CaAl2Si2-type Cd2BaAs2 [P-3m1] by r2SCAN+rVV10 → electrons per atom (filled shells, As 4p) 4.8, band centre from the valence band top (filled shells, As 4p) -2.13 eV
barium strontium zinc fluoride (BaSrZn2F8) [I-4], at 300 K by r²SCAN → cubic forces at classical thermal displacements percent of harmonic 27, four phonon percent of heat carrying phonons scattering 24, tunnelling percent of conductivity 41
AuSrTeO6 [C2] by r²SCAN → electrons per atom (filled shells, Au 5d) 8.5, band centre from the valence band top (filled shells, Au 5d) -4.93 eV, electrons per atom (filled shells, Te 5s) 0.7, band centre from the valence band top (filled shells, Te 5s) -10.07 eV, electrons per atom (filled shells, Te 5p) 1.2, band centre from the valence band top (filled shells, Te 5p) -5.92 eV
AlBa2O3F [P4/nmm] by r²SCAN → energy above hull 88 meV/atom, cohesive energy 5.75 eV/atom, density 5.79 g/cm³